Calculations on interstitial sulfur in HP3-SiS2 (in the growth limit that most favours this defect) with r2SCAN with HSE06 band edges yield a midgap formation energy of 1.36 eV.
Calculations on phosphorus incorporated on the sulfur sublattice in bismuthinite (Bi2S3) [No. 62] (Wyckoff 4c, x = 0.05, y = 0.25, z = 0.63, in the chemical potential limit that most favors the defect) with r2SCAN+rVV10 with HSE06 band edges yield a midgap formation energy of 1.00 eV.